First-principles data

Compound; Space group; System; Method; Remark; Result
YRu₄P₃; #123; -; DFT (r2SCAN); -; "shear modulus 88.6 GPa; Young's modulus 229 GPa; Poisson ratio 0.29; density 8.10 g/cm³; hydrostatic bulk modulus 182 GPa; universal anisotropy index 0.83"
K₃BiO₄; #2; -; DFT (r2SCAN); -; r2SCAN gap without the coupling 1.84 eV
Sc₂Ga₃O₆H(OH); #10; -; hybrid DFT (HSE06); -; volume 14.1 Å³/atom
Li2ZnSnS4; I-42m; -; vdW-DF-C09; -; lowest optical phonon at the zone centre (negative if imaginary) 90.33 cm⁻¹
YZn₁₁Ga; #12; -; DFT (r2SCAN); -; "reflectance (450 nm) 73 %; reflectance (550 nm) 71 %; reflectance (633 nm) 68 %; reflectance (650 nm) 67 %"
PbFCl-type NdSF; -; sulfur-site phosphorus, in the growth that favours it most; r²SCAN with HSE06 band edges; -; formation energy with Fermi level in mid gap 1.34 eV
NbTi₂InB; #123; -; DFT-PBEsol; -; "lowest optical phonon at the zone centre (negative if imaginary) 126.7 cm⁻¹; resistivity from phonons at 300 K (in the basal plane) 91.40 μΩ cm; resistivity from phonons at 300 K (along c) 72.30 μΩ cm; electron-phonon coupling constant λ 0.632; electrons' mean free path at 300 K 2.049 nm"
InAlP₂; #122; hydrogen at an interstitial site, in the growth that favours it most; r²SCAN with HSE06 band edges; -; formation energy with Fermi level in mid gap 1.88 eV
BaNbO₃; #194; -; HSE06 + spin-orbit coupling; -; "undoped Seebeck coefficient (a, 600 K) -571 μV/K; undoped Seebeck coefficient (a, 900 K) -446 μV/K; undoped Seebeck coefficient (c, 600 K) 692 μV/K; undoped Seebeck coefficient (c, 900 K) 519 μV/K"
Au (110)/cubic HfO₂ (110) junction; -; -; r²SCAN+rVV10; this method failed a lab check: work of separation; work of separation 1.04 J/m²
Ba5Bi2OTe; P4/mmm; electrons; r²SCAN + spin-orbit coupling; The undoped crystal's own electrons and holes change the coefficient by 10 μV/K or more up to 10¹⁹ per cm³ at 600 K and up to 10¹⁹ at 900 K, and the second set's often at heavier doping and lower temperature too. Those values, of which some even have their sign reversed, hang on the gap, and on giving electrons and holes the same relaxation time. r2SCAN usually makes a gap too narrow; "highest power factor over relaxation time (300 K) 7.0 ×10¹⁰ W/(m K² s); highest power factor over relaxation time (600 K) 21 ×10¹⁰ W/(m K² s); highest power factor over relaxation time (900 K) 36 ×10¹⁰ W/(m K² s)"
amorphous C29N25H23Si23 at 2.001 g/cm³; -; -; r²SCAN+rVV10; a learned potential made the glass; "Cahill-Pohl minimum thermal conductivity at 300 K 1.4 W/(m K); Cahill-Pohl minimum thermal conductivity at high temperature 1.9 W/(m K); longitudinal speed of sound 7.83 km/s; transverse speed of sound 4.56 km/s"
MgI₂ (0001)/Ag₂GeS₃ (100) junction; -; -; r²SCAN+rVV10 with HSE06 band edges; -; "valence offset (film less substrate) -0.660 eV; conduction offset (film less substrate) 1.86 eV"
YMn₂Al₂C; #123; -; DFT (r2SCAN); -; "field gradient Vzz (Al) -0.63 ×10²¹ V/m²; field gradient's asymmetry (Al) 0.00; quadrupole coupling size (Al) 2.24 MHz; highest NQR line (Al) 0.672 MHz; field gradient Vzz (C) 3.40 ×10²¹ V/m²; field gradient's asymmetry (C) 0.00"
Ba₃Zn₂Sb₂As₂; #12; Mössbauer hyperfine parameters of 121Sb; r²SCAN+rVV10; -; "isomer shift against InSb (Sb) 0.41 mm/s; quadrupole coupling (Sb) -15.80 mm/s; field gradient Vzz (Sb) 36.0 ×10²¹ V/m²; field gradient's asymmetry (Sb) 0.52"
C₂₆H₂₈CoN₆O₈; #2; -; r²SCAN+rVV10; -; "energy above hull 176 meV/atom; cohesive energy 4.97 eV/atom; density 1.58 g/cm³"
MgCdS₂; #8; electron carriers; r²SCAN + spin-orbit coupling; -; "highest power factor over relaxation time (300 K) 2.0 ×10¹⁰ W/(m K² s); highest power factor over relaxation time (600 K) 5.4 ×10¹⁰ W/(m K² s); highest power factor over relaxation time (900 K) 9.7 ×10¹⁰ W/(m K² s)"
Cu₄AgAu₃; #139; -; DFT (r2SCAN); -; "shear modulus 32.7 GPa; Young's modulus 91.3 GPa; Poisson ratio 0.40; density 13.7 g/cm³; hydrostatic bulk modulus 149 GPa; universal anisotropy index 4.3"
In2O3; Ia-3; Zr migration by the interstitial mechanism, bixbyite, charge +4; hybrid DFT (HSE06); "In r2SCAN a form with the displaced host atom further from the guest, or the host further rearranged, lies up to 0.8 eV below the lowest compact form; The lowest form's or the saddle's largest moves, in the smaller cell and then in HSE06, add up to over 0.8 Å, so HSE06's value is less sure"; migration barrier (in all three dimensions) 1.58 eV
Gd₂CuZnAs₂O₂; #115; -; DFT (r2SCAN); -; "states at the Fermi level per eV per atom of its element (Gd 5d) 0.044; states at the Fermi level per eV per atom of its element (Gd 4f) 0.010; states at the Fermi level per eV per atom of its element (Cu 3d) 0.23; states at the Fermi level per eV per atom of its element (Zn 3d) 0.018; states at the Fermi level per eV per atom of its element (As 4s) 0.009; states at the Fermi level per eV per atom of its element (As 4p) 0.45"
Ca₂Pt₂CoNiP₄; #21; -; PET-OMat-S (machine-learned potential); -; lowest optical phonon at the zone centre (negative if imaginary) 62.75 cm⁻¹
BaGaTaO₅; #15; -; DFT (r2SCAN); -; highest polar longitudinal frequency 775 cm-1
ZrNbO4; I41md; (110) surface, 9.6 Å film; DFT (LDA); -; surface ionization energy 4.46 eV
C15H12N2O4; P-1; -; r²SCAN+rVV10; -; "energy above hull 345 meV/atom; cohesive energy 5.10 eV/atom; density 1.50 g/cm³"